Compound	Symmetry	System	Functional	Result
YCuOTe	P4/nmm	(101) surface, ending in Y over CuO	r2SCAN meta-GGA	change in distance of the outermost Y atoms from the slab midplane on relaxation -0.32 Å
Y4GeS3	No. 166	-	r2SCAN meta-GGA	D(EF) 0.26 per eV per atom
SbO2H5Cl6	C2/c	-	r²SCAN+rVV10 shifted to the HSE06 gap	RI (long-wavelength limit) 1.78; ε∞ 3.18; refractive index at 589 nm 1.83; birefringence in the long-wavelength limit 0.023; optical anisotropy Δn (589 nm) 0.026; constringence 22
C22H28K2O14	No. 2	-	r²SCAN+rVV10	elastic constant C44 7.5 GPa; elastic constant C55 9.4 GPa; elastic constant C66 13.4 GPa; elastic constant C14 -1.0 GPa; elastic constant C15 2.4 GPa; elastic constant C16 -4.8 GPa
Rb2HfSi2O7	P21/m	-	r2SCAN meta-GGA	E above hull 0.0 meV atom⁻¹; atomisation energy per atom 6.15 eV per atom; ρ 4.92 g/cm3; formation enthalpy with spin-orbit coupling -3.062 eV per atom
La4N2S3	Pnnm	-	r2SCAN meta-GGA	lattice vibrational free energy at 50 K 39 meV atom⁻¹; lattice vibrational free energy at 100 K 35 meV atom⁻¹; lattice vibrational free energy at 200 K 19 meV atom⁻¹; lattice vibrational free energy at 298 K -8 meV atom⁻¹; lattice vibrational free energy at 600 K -132 meV atom⁻¹; lattice vibrational free energy at 1000 K -354 meV atom⁻¹
Gd2NpN4	No. 55	-	r2SCAN meta-GGA	Gd-projected spin moment magnitude from a calculation with spin-orbit coupling 6.85 Bohr magnetons; Np-projected spin moment magnitude from a calculation with spin-orbit coupling 0.94 Bohr magnetons
CuZnFe4O8	No. 160	-	r²SCAN+U	E above hull 41 meV atom⁻¹; ρ 5.37 g/cm3
La9Al3O2	P-3m1	-	r2SCAN meta-GGA	La 5d PDOS per atom integrated over occupied states 2.1; centroid of the occupied La 5d PDOS (EF = 0) -1.46 eV; La 4f PDOS per atom integrated over occupied states 0.1; centroid of the occupied La 4f PDOS (EF = 0) -1.55 eV; Al 3p PDOS per atom integrated over occupied states 2.1; centroid of the occupied Al 3p PDOS (EF = 0) -1.32 eV
Pb8Zr5Ti3O24	No. 6	-	r2SCAN meta-GGA	mean Bader basin volume V_Bader of Pb 20.8 Å^3; mean Bader basin volume V_Bader of Zr 10.1 Å^3; mean Bader basin volume V_Bader of Ti 7.2 Å^3; mean Bader basin volume V_Bader of O 13.3 Å^3
Ca4Ni4Ga	C2/m	-	DFT (PBEsol)	heat of formation -0.25 eV per atom
BeZnSn2As4	No. 82	-	r2SCAN meta-GGA	∂Eg/∂p 64.9 meV/GPa; theoretical derivative of the band gap with respect to ln V -4.23 eV; theoretical hydrostatic deformation potential of the lowest direct gap (dE/d ln V) -4.23 eV; bulk modulus 65.2 GPa